Calculated properties

We ran HSE03 on Hf<sub>6</sub>ZrTiPd<sub>4</sub> (I4mm) and found that its volume of the conventional unit cell is 459.4 Å³, its number of formula units Z is 2 and its volume per atom is 19.14 Å³.
When rutile-type manganese difluoride is calculated with revTPSS, the volume of the conventional unit cell (Z = 2) is 79.38 Å³.
When LuNi<sub>5</sub>Sn (Pnma) is calculated with r²SCAN+rVV10, the volume of the conventional unit cell is 378.6 Å³, the number of atoms in the cell is 28 and the volume per atom is 13.52 Å³.
We ran SevenNet-0+D3(BJ) (machine-learned potential) on Ti<sub>3</sub>NiPt<sub>3</sub>Bi<sub>4</sub> (Cm) and found that its volume of the conventional unit cell (22 atoms) is 476.8 Å³.
When silicon phosphide (SiP) (R-3m) is calculated with r²SCAN+D3(BJ), the volume of the conventional unit cell (hexagonal axes, 12 atoms) is 242.2 Å³ and the volume per atom is 20.18 Å³.
We ran PBEsol on NaAg<sub>3</sub>Cl<sub>2</sub>I<sub>2</sub> (C2) and found that its volume of the conventional unit cell (16 atoms) is 482.4 Å³.
We ran vdW-DF2 on Sr<sub>2</sub>GeSe<sub>4</sub> (P2<sub>1</sub>/m) and found that its volume of the conventional unit cell is 436.7 Å³ and its number of atoms in the cell is 14.
We ran r2SCAN on Mg4Pt3In (P4/mmm) and found that its volume of the conventional unit cell is 134.6 Å³ and its number of formula units Z is 1.
When YPd (P2<sub>1</sub>/m) is calculated with PBEsol (remark: doubtful: it relaxed to a cell whose proportions differ from the given one's by over 8%), the volume of the conventional unit cell (4 atoms) is 86.29 Å³.
We ran PET-MAD-S 1.6 (machine-learned potential) on rutile germania (P4<sub>2</sub>/mnm) and found that its volume of the conventional unit cell is 55.87 Å³ and its number of formula units Z is 2.
We ran r2SCAN on MgHfIrPt (I-4m2) and found that its volume of the conventional unit cell (Z = 2) is 131.0 Å³ and its volume per atom is 16.37 Å³.
We ran PBEsol on V<sub>2</sub>MnFe (P4/mmm) and found that its volume of the conventional unit cell (4 atoms) is 45.48 Å³.